LaYSbTe (R3m) / r²SCAN+rVV10 / theoretical band-gap energy: 0.00 eV